{"compound": "Sr2Cu2TeO6Br2", "space_group": "No. 14", "system": "T = 600 K", "method": "r2SCAN", "median mean free path (MFP) of heat-conducting phonons [nm]": 2.3, "median speed of heat-carrying phonons [km/s]": 2.0, "thermal-conductivity-weighted median phonon lifetime [ps]": 1.4}
{"compound": "MgPt", "space_group": "No. 123", "method": "r2SCAN", "EFG tensor eigenvalue Vzz for Mg [×10²¹ V/m²]": -0.64, "electric field gradient asymmetry η at the magnesium nucleus": 0.00, "magnitude of e²qQ/h at the Mg site [MHz]": 3.10, "max. NQR freq. (Mg) [MHz]": 0.930}
{"compound": "Nb2Fe3Si", "space_group": "P63/mmc", "method": "r2SCAN", "maximum spin moment within an atomic sphere [Bohr magnetons]": 2.29, "E(best non-AM order) − E(best AM order) [meV per magnetic atom]": -246}
{"compound": "Mg2V2O7", "space_group": "No. 2", "system": "vanadium self-interstitial", "method": "r2SCAN with HSE06 band edges", "remark": "further charges may be stable", "unpaired electron count at charge +5": 0.00, "unpaired electron count at charge +4": 1, "unpaired electron count at charge +3": 2, "unpaired electron count at charge +2": 3}
{"compound": "AuGaAl", "space_group": "P4/nmm", "method": "r2SCAN", "hyperbolic bandwidth [eV]": 0.00, "interband ε2 averaged over 800–2500 nm": 20}
{"compound": "Nb7Cr", "space_group": "I4/mmm", "method": "HSE06", "theoretical Eg [eV]": 0.00}
{"compound": "Ni2ZnGe3 (0001) surface", "space_group": "No. 160", "system": "spin-unpolarized", "method": "r2SCAN", "surface energy [J/m2]": 0.95}
{"compound": "Co2MoGa", "space_group": "No. 123", "method": "r2SCAN", "interband ε2 averaged over 800–2500 nm": 39}
{"compound": "LiBiOSe", "space_group": "No. 129", "system": "-1.5% (001) biaxial strain", "method": "PBEsol", "theoretical Eg [eV]": 1.31}
{"compound": "Pnma HfSi(001) on C2/m Gd3BiO3(001)", "method": "r2SCAN+rVV10 with HSE06 band edges", "remark": "this method failed a lab check: a barrier's change between two metals on one substrate; 4f levels left out", "barrier height ΦBn [eV]": 0.89, "barrier height ΦBp [eV]": -0.27}
{"compound": "V4O5F7", "space_group": "P1", "method": "r2SCAN+U", "energy above the convex hull [meV/atom]": 14, "D_calc [g/cm3]": 3.47}
{"compound": "Ga2S3", "space_group": "No. 164", "method": "r2SCAN", "r2SCAN λep at 0.1 e⁻/atom doping": 0.45, "Allen-Dynes logarithmic average frequency ωln for n-type doping of 0.1 carriers per atom, calculated with r2SCAN [meV]": 15.2, "anisotropic Tc at a doping of 0.1 electrons per atom (r2SCAN) [K]": 1.2, "SC transition temperature (r2SCAN, electron-doped, 0.1 e⁻/atom) [K]": 1.1}
{"compound": "La2MgRuO6", "space_group": "No. 148", "method": "r2SCAN", "Curie point [K]": 39, "magnetic transition temperature from mean-field theory (MFT) [K]": 50, "ΘCW [K]": 50, "width of the magnon spectrum [meV]": 18, "spin stiffness D [meV Å²]": 62, "micromagnetic exchange constant [pJ/m]": 0.40}
{"compound": "Pt2Cd", "space_group": "No. 164", "method": "r2SCAN", "D_calc [g/cm3]": 17.05, "avg. NN distance rNN [Å]": 2.820, "lattice parameter a [Å]": 2.866, "lattice parameter c [Å]": 6.880, "⟨d⟩ from the Cd site to its 12 NNs [Å]": 2.843}
{"compound": "CuV3O8 (001) surface", "space_group": "No. 2", "system": "top layer half a plane of Cu, then O", "method": "r2SCAN", "surface energy [J/m2]": 0.59}
{"compound": "MgAuO2", "space_group": "No. 65", "system": "T = 300 K", "method": "r2SCAN", "frequency below which phonons contribute 50% of κL in 100 nm grains [cm-1]": 104, "frequency below which phonons contribute 90% of κL in 100 nm grains [cm-1]": 281}